Calculated properties

Formula	Symmetry	Functional	mh* (∥ layers) [m_0]	mdh* [m_0]	VB effective density of states at room temperature [cm⁻³]	Splitting between the top valence band and the next same-spin band [eV]	E_VBM − E_VBM(opposite spin) [eV]
GdScBr6	C2	r2SCAN+rVV10	4.1	1.8	5.9e+19	0.09	0.09